Crystal	Space group	System	Functional	Remark	Formation energy [eV per atom]	experiment
Ti3HfCN3	P4/mmm	-	mBEEF	-	-1.61	-
As5P3	P1	42% unlike-species pairs, P1 ordering	vdW-DF-cx	doubtful: it includes the strain energy of another functional's geometry	0.06	-
indium niobium fluoride (InNbF8)	P4/mmm	-	r²SCAN+rVV10	-	-2.97	-
Ba2SrTeS2	Cm	-	PBEsol+D3(BJ)	doubtful: it includes the strain energy of another functional's geometry	-2.06	-
KAg2SbS3	P-1	-	SCAN	-	-0.52	-
YNb2Fe2 intermetallic	I4/mmm	-	DFT (r2SCAN)	-	0.16	-
ScZrAg intermetallic	Cmcm	-	DFT (r2SCAN)	-	-0.13	-
Sr2Mn(OH)6	P2_1/c	-	r²SCAN+U	-	-1.86	-
SrMg2Au2Zn2 intermetallic	R-3m	-	DFT (r2SCAN)	-	-0.50	-
SnHg3STe3	Pmm2	-	DFT (r2SCAN)	-	-0.13	-
Tl3Ge2Cl7	I4/mmm	-	r²SCAN+rVV10	-	-1.06	-
Ti2Co intermetallic	I4/mcm	-	DFT (LDA)	doubtful: it includes the strain energy of another functional's geometry	-0.30	-
zirconium ruthenium silicide (ZrRuSi)	Pnma	-	DFT (LDA)	doubtful: it includes the strain energy of another functional's geometry	-0.95	-
CsGaS2-mC16	-	-	r²SCAN+rVV10	-	-1.25	-
magnesium cadmium zinc telluride (Mg2CdZn2Te5)	I-4m2	-	DFT-PBEsol	-	-0.55	-
CdSiO3	R-3c	-	DFT (r2SCAN)	-	-2.13	CdSiO3 (phase not stated): formation enthalpy = -1189 kJ/mol, or -2.465 eV/atom (298 K)
gold indium telluride (AuInTe2)	Pbcn	-	r²SCAN+rVV10	-	-0.27	-
Li2CdSiS2Se2	Cc	-	SevenNet-l3i5 (machine-learned potential)	-	-0.90	-
Co4Zn3Sn intermetallic	I4/mmm	-	r²SCAN+rVV10	-	0.10	-
Ti2ZnAl	I4/mmm	-	DFT-PBEsol	-	-0.32	-
LuNbS4	C2/c	-	SevenNet-0 (machine-learned potential)	-	-1.23	-
thallium copper molybdenum chloride (TlCu2MoCl8)	P-1	-	r²SCAN+U+rVV10	-	-0.92	-
Sc2SnSi3O11	P1	-	r²SCAN+rVV10	-	-2.92	-
NaAgInBr6	P312	-	r²SCAN+rVV10	-	-0.90	-